compound	symmetry	method	remark	result
orthorhombic Cu6AuZn5	Immm, orthorhombic	r2SCAN meta-GGA	-	cell volume per atom 12.8 Å3/atom
YPd4Ga2Al	R-3m	r2SCAN meta-GGA	-	unscreened Drude plasma energy 5.84 eV; lowest bare plasma energy over all polarisations 4.88 eV; lowest bulk plasmon energy 13.02 eV; −ε′/ε″ (633 nm) 1.4; solar absorptance of an opaque sample 29 %; light transmittance τv of a 10 nm layer 46 %
orthorhombic La2Pt3Ga2	Cmcm, orthorhombic	r2SCAN meta-GGA	-	bulk elastic modulus 105 GPa
orthorhombic Nb7B6C3	Cmmm, orthorhombic	r2SCAN meta-GGA	without LO-TO splitting	top zone-centre optical mode 783 cm^-1